{"formula": "orthorhombic GdO3Ti (001)", "case": "10.7 Å thick film", "xc": "PBEsol+DMFT", "electronic specific heat coefficient [mJ/(mol K²)]": 16.880}
{"formula": "Co4GaSe8", "sg": "F-43m", "case": "(001) surface, 5.0 Å film", "xc": "PBEsol+DMFT", "electronic specific heat coefficient [mJ/(mol K²)]": 53.52}
{"formula": "ordered Ta0.5Nb0.5N", "sg": "P31m, No. 157", "xc": "PBEsol+DMFT", "electronic specific heat coefficient [mJ/(mol K²)]": 0.672}
{"formula": "HfIrRuTl", "sg": "F-43m, No. 216", "xc": "PBEsol+DMFT", "electronic specific heat coefficient [mJ/(mol K²)]": 1.248}